Simulation summary

[PBE] Li3Mg2Si in P63/mmc: conventional cell volume (Z = 2) = 207.2 Å³, volume per atom = 17.27 Å³
[r²SCAN] ZrPd2Cu in Pmmn: conventional cell volume = 124.3 Å³, number of atoms in the cell = 8